First-principles data

Ba2CoCu2LaO7 (Pmmm)
functional: r²SCAN+U shifted to the HSE06 gap
refractive index extrapolated to infinite wavelength: 2.55
clamped-ion dielectric permittivity ε(∞): 6.53
RI at 589 nm: 3.51
static electronic birefringence: 0.240
birefringence (λ = 589 nm): 0.396
direct absorption edge (α = 1 μm⁻¹): 1.98 eV

Ba6N3I2Cl (P-3m1)
functional: r²SCAN+rVV10 shifted to the HSE06 gap
refractive index extrapolated to infinite wavelength: 2.26
clamped-ion dielectric permittivity ε(∞): 5.10
RI at 589 nm: 2.45
static electronic birefringence: 0.008
birefringence (λ = 589 nm): 0.022
direct absorption edge (α = 1 μm⁻¹): 2.42 eV

Ca2I2S (R-3m)
functional: r²SCAN shifted to the HSE06 gap+SOC
refractive index extrapolated to infinite wavelength: 2.03
clamped-ion dielectric permittivity ε(∞): 4.12
RI at 589 nm: 2.10
static electronic birefringence: 0.002
birefringence (λ = 589 nm): 0.002
νd: 21

Cl12OsTe2 (P-1)
functional: r²SCAN+rVV10 shifted to the HSE06 gap
refractive index extrapolated to infinite wavelength: 2.19
clamped-ion dielectric permittivity ε(∞): 4.78
RI at 589 nm: 2.33
static electronic birefringence: 0.154
birefringence (λ = 589 nm): 0.259
direct absorption edge (α = 1 μm⁻¹): 1.42 eV

F12Fr2NaRh3 (R-3m)
functional: r²SCAN shifted to the HSE06 gap
refractive index extrapolated to infinite wavelength: 1.70
clamped-ion dielectric permittivity ε(∞): 2.88
RI at 589 nm: 1.74
static electronic birefringence: 0.060
birefringence (λ = 589 nm): 0.093
νd: 19

Cd2Zn2TeSe3 (C2)
functional: r²SCAN+rVV10 shifted to the HSE06 gap
refractive index extrapolated to infinite wavelength: 2.56
clamped-ion dielectric permittivity ε(∞): 6.53
RI at 589 nm: 2.83
static electronic birefringence: 0.026
birefringence (λ = 589 nm): 0.023
direct absorption edge (α = 1 μm⁻¹): 1.85 eV

C18H22N4O4 (P-1)
functional: r²SCAN+rVV10 shifted to the HSE06 gap
refractive index extrapolated to infinite wavelength: 1.73
clamped-ion dielectric permittivity ε(∞): 3.01
RI at 589 nm: 1.78
static electronic birefringence: 0.410
birefringence (λ = 589 nm): 0.484
νd: 18

Br8NpPb2Tl (P2/m)
functional: r²SCAN+rVV10 shifted to the HSE06 gap
refractive index extrapolated to infinite wavelength: 2.00
clamped-ion dielectric permittivity ε(∞): 4.00
RI at 589 nm: 2.07
static electronic birefringence: 0.042
birefringence (λ = 589 nm): 0.052
νd: 19